First-principles data

fcc Ag(110)/orthorhombic TlF(001) Schottky contact, lattice match 3
functional: r²SCAN+rVV10 with HSE06 band edges
remark: this method failed a lab check: a barrier's change between two metals on one substrate
electron barrier: 0.881 eV
hole barrier: 2.61 eV

Ba2Mg5Ag3 in Ibam
functional: r2SCAN
states at the Fermi level per eV per atom of its element (Ba 5d): 1.22
states at the Fermi level per eV per atom of its element (Ag 4d): 0.027

PdGe4O4 in F-43m, #216, (551) facet
functional: r²SCAN+rVV10
surface energy: 0.4 J/m²

HgIn2NpCl6 (mercury indium neptunium chloride) in R3, #146
functional: HSE06
calculated band gap: 2.0 eV

SrPt2As2 (strontium platinum arsenide) in P4/nmm, #129
functional: r2SCAN
interband ε2 (3 eV): 8.2
interband ε2 (5 eV): 7.1

Cs3CuO3 (cesium copper oxide) in P2_1/c, #14
functional: r²SCAN+U
density: 5.34 g/cm³
energy above competing phases: 51 meV/atom

Fe2CoB2 (iron cobalt boride) in Immm, #71
functional: r2SCAN
nearest neighbours (B–B): 1.76 Å
nearest neighbours (Co–B): 2.01 Å
nearest neighbours (Fe–B): 2.20 Å

Ta-V-Co compound Ta2V3Co in R-3m, #166
functional: r²SCAN+SOC
orbital moments (spins along c, Ta): -0.010 μB
orbital moments (spins along c, V): -0.007 μB
orbital moments (spins along c, Co): 0.112 μB
orbital moments (spins along a, V): -0.003 μB